Simulation summary

With r2SCAN, we obtain for CsV₃O₆(SeO₃)₂ in P6₃, hexagonal a valence-band hole effective mass within the ab plane of 3.4 m_e.
With r2SCAN, we obtain for ordered Ge₀.₂₅Si₀.₇₅C(100) surface in I4̄2m, tetragonal a valence band maximum below the vacuum level of 5.60 eV.
With r2SCAN, we obtain for SrCaPd5Ge2 in P4/mmm (remark: metallic, and in good metals electrons carry most of the heat) a K/μ of 3.36, a speed of sound (longitudinal) of 4.02 km/s, a shear wave velocity of 1.85 km/s, a v_m of 2.09 km/s, a θ_Debye of 234 K and a glass limit of κ_lat of 0.61 W/(m·K).
With r2SCAN, we obtain for Be₃CoS₄ in P4̄3m, cubic a mean atomic volume of 15.5 Å³ per atom.
Calculations on BaPtSi in P2₁3, cubic with r2SCAN yield a σ_abs/V for a small spherical nanoparticle in water at λ = 400–700 nm of 16 μm²/μm³ and a σ_abs/V for a small spherical nanoparticle in water at λ = 700–1350 nm of 5.7 μm²/μm³.
With r²SCAN+U shifted to the HSE06 gap, we obtain for CoMnO₄ in C2/c, monoclinic a calculated absorption edge offset above E_g of 0.15 eV, a direct-transition absorption onset at α = 10 × 10⁴ cm⁻¹ of 3.11 eV, an optical absorption coefficient for vertical transitions at a wavelength of 589 nm of 0.00 per μm and an ideal solar cell efficiency η (thickness L = 0.5 μm, direct absorption) of 8.3 %.
Calculations on barium iron niobate in Fm3̄m, cubic (600 K) with r²SCAN+U yield a phononic part of the thermal conductivity of 3.3 W/(m·K), a lattice thermal conductivity κ_l in the absence of isotopic disorder of 3.3 W/(m·K), a lattice thermal conductivity including grain-boundary scattering (100 nm grains) of 2.8 W/(m·K), a phonon thermal diffusivity D_ph of 1.1 mm²/s, a heat capacity at constant volume (C_v) of 2.93 MJ/(m³ K) and a heat-capacity-weighted anharmonic phonon linewidth as a percentage of frequency of 5.9.
Calculations on Cu₂NiSiO₄ in P2/m, monoclinic with HSE06 (remark: without LO-TO splitting) yield a maximum zone-center phonon frequency (no LO-TO splitting) of 804 cm^-1.
Calculations on ScNi₂Pb in Fm3̄m, cubic with HSE06 yield a density of states within about 0.2 eV of the Fermi energy of 0.413 states/eV per atom, a mean carrier speed at the Fermi energy of 5.744 10⁵ m/s, a G_Hill of 49.20 GPa, a modulus of elasticity (Hill average) of 130.7 GPa, an elastic constant C11 of 167.4 GPa and an elastic constant C12 of 106.1 GPa.
With r2SCAN, we obtain for NdCoSi₃ in I4mm, tetragonal (remark: 4f moments left out) a total magnetic moment per atom of 0.00 μB/atom.
With r²SCAN+U, we obtain for NaFe₅O₈ in P4₃32, cubic an enthalpy of formation of -1.73 eV atom⁻¹.
With r²SCAN+rVV10, we obtain for Sn₂AsTe in R3̄m, rhombohedral an unscreened Drude plasma frequency ħω_p of 6.49 eV, a smallest principal Drude plasma energy ħω_p of 5.89 eV, an energy of the lowest plasmon mode of 15.52 eV, a Q_LSP (−ε′/ε″) at 633 nm of 0.67, an absorptance averaged over the solar spectrum in the opaque limit of 30 % and a fraction of daylight transmitted by a 10-nm-thick film of 12 %.
Calculations on FePd₉Sb₂ in P4/mmm, tetragonal with r2SCAN yield a mean atoms-in-molecules (AIM) charge on Fe of 0.84 e, a mean atoms-in-molecules (AIM) charge on Pd of -0.24 e and a mean atoms-in-molecules (AIM) charge on Sb of 0.65 e.
Calculations on CsSeF₆ in R3̄m, rhombohedral with r2SCAN yield a mean Bader atomic volume of cesium of 35.7 Å³, a mean Bader atomic volume of selenium of 7.4 Å³ and a mean Bader atomic volume of fluorine of 17.0 Å³.
With r2SCAN, we obtain for TiGaAl2 in I4/mmm a D_calc of 4.56 g/cm3, a ΔE vs. competing phases of -2 meV/atom, a cohesive energy (E_coh) of 4.12 eV atom⁻¹ and a total density of states (TDOS) at E_F of 0.36 per eV per atom.
With r²SCAN+U, we obtain for MnIO₂ in R3̄m, rhombohedral a 3d orbital population per Mn atom (occupied states) of 5.1, a mean energy of the filled manganese 3d states measured from the Fermi level of -3.37 eV, a 5p orbital population per I atom (occupied states) of 4.0, a mean energy of the filled iodine 5p states measured from the Fermi level of -3.89 eV, a 2p orbital population per O atom (occupied states) of 5.0 and a mean energy of the filled oxygen 2p states measured from the Fermi level of -3.99 eV.
Calculations on the AlP(111)A/HfSe₂(0001) interface with r²SCAN+rVV10 with HSE06 band edges yield a valence-band offset (AlP minus HfSe₂) of 0.26 eV and a conduction-band offset (AlP minus HfSe₂) of 1.53 eV.
Calculations on Ca₃CdO₄ in Pmmm, orthorhombic with r2SCAN yield a min. optical phonon freq. at Γ (imag. as negative) of 110.5 cm^-1, a direction-averaged optical dielectric constant of 3.930 and a long-wavelength index of refraction (isotropic average) of 1.982.
With r2SCAN, we obtain for nickel arsenic sulfide in P2₁3, cubic a L* of 71, a color coordinate a* of 3, a CIELAB yellow-blue coordinate b* of -5 and a CIELAB chroma of 6.
With r²SCAN+D3(BJ), we obtain for Bi3S3O2 in I4/mmm (-1.5% uniaxial strain along [100]) (remark: without LO-TO splitting) a maximum zone-center phonon frequency (no LO-TO splitting) of 533 cm^-1.
With r²SCAN+rVV10, we obtain for Cs₂Lu₇CCl₁₈ in R3̄, rhombohedral a mean Bader atomic volume of cesium of 36.4 Å³, a mean Bader atomic volume of lutetium of 13.4 Å³, a mean Bader atomic volume of carbon of 19.9 Å³ and a mean Bader atomic volume of chlorine of 30.0 Å³.
Calculations on TlCr(SO₄)₂ in C2/m, monoclinic with HSE06 yield a calculated bandgap of 4.89 eV.
Calculations on La₂Co₂S₅ in P2₁/c, monoclinic with r²SCAN+rVV10 yield a D_calc of 5.06 g/cm3, a ΔE vs. competing phases of 61 meV/atom, a cohesive energy (E_coh) of 5.33 eV atom⁻¹ and a total density of states (TDOS) at E_F of 0.14 per eV per atom.
With PET-MAD-S 1.6 (machine-learned potential), we obtain for BaPbTe2 in R-3m a min. optical phonon freq. at Γ (imag. as negative) of 41.53 cm^-1.